Simulation summary

Within HSE06, C$_3$HAg$_2$N$_3$O$_3$ (#15) is found to have a computed band gap E$_g$ of 3.7 eV.